At the rigid-ion Morse (force field) level, ScAlO3 [P4/mbm] shows a volume of the unit cell of 98.55 Å³, a number of formula units Z of 2 and a volume per atom of 9.855 Å³.

At the DFT (r2SCAN) level, Na₂CoO₃ [Cmcm] shows a volume of the unit cell (Z = 4) of 376.1 Å³.

At the DFT-PBE level, MnNi₂ [Fd3̄m] shows a volume of the unit cell of 290.2 Å³ and a number of atoms in the cell of 24.

According to DFT (r2SCAN), Rb4CsH5 [R-3m] has a volume of the unit cell (hexagonal axes) of 842.2 Å³, a number of formula units Z of 3 and a volume per atom of 28.07 Å³.